With r²SCAN, we obtain for Zn3TeO6 [R-3] a shear modulus of 39.2 GPa, a Young's modulus of 107 GPa, a Poisson ratio of 0.37, a density of 6.22 g/cm³, a hydrostatic bulk modulus of 137 GPa and a universal anisotropy index of 5.4. Calculations on Y₅Ru₄Pt [P4/mmm] with r²SCAN yield a shear modulus of 50.2 GPa, a Young's modulus of 132 GPa, a Poisson ratio of 0.32, a density of 8.75 g/cm³, a hydrostatic bulk modulus of 120 GPa and a universal anisotropy index of 0.32. Calculations on YZr2N3 [P4/nmm] with r²SCAN yield a shear modulus of 150 GPa and a Young's modulus of 367 GPa. Calculations on SrNi₄As₃ [P4/mmm] with r²SCAN yield a shear modulus of 28.6 GPa, a Young's modulus of 77.8 GPa, a Poisson ratio of 0.36, a density of 6.84 g/cm³, a hydrostatic bulk modulus of 91.3 GPa and a universal anisotropy index of 0.82. With r²SCAN, we obtain for TbBi₂O₄Br [P4/mmm] a shear modulus of 41.6 GPa, a Young's modulus of 105 GPa, a Poisson ratio of 0.27, a density of 8.55 g/cm³, a hydrostatic bulk modulus of 66.4 GPa and a universal anisotropy index of 1.5. With r2SCAN+U, we obtain for CaTiV(PO₄)₃ [R3c] a shear modulus of 60 GPa and a Young's modulus of 156 GPa. Calculations on BaPdAl₂ [Cmcm] with r²SCAN yield a shear modulus of 28.7 GPa, a Young's modulus of 73.4 GPa, a Poisson ratio of 0.28, a density of 5.01 g/cm³, a hydrostatic bulk modulus of 53.1 GPa and a universal anisotropy index of 0.90. With r²SCAN, we obtain for Sr₂Rh₂Sn [C2/c] a shear modulus of 29.2 GPa, a Young's modulus of 76.4 GPa, a Poisson ratio of 0.31, a density of 6.76 g/cm³, a hydrostatic bulk modulus of 65.2 GPa and a universal anisotropy index of 0.25. Calculations on CrSn₂Se₄ [Pbam] with r²SCAN yield a shear modulus of 10.9 GPa, a Young's modulus of 27.4 GPa, a Poisson ratio of 0.26, a density of 5.61 g/cm³, a hydrostatic bulk modulus of 15.6 GPa and a universal anisotropy index of 5.0. Calculations on Ni₄AlSi₃ [R3] with r²SCAN yield a shear modulus of 76 GPa and a Young's modulus of 202 GPa. With r²SCAN, we obtain for CsK₂LuNb₂O₈ [P3̄] a shear modulus of 30 GPa and a Young's modulus of 75 GPa. With r²SCAN, we obtain for Zr₄Zn₂In₅ [P2/m] a shear modulus of 59 GPa and a Young's modulus of 147 GPa.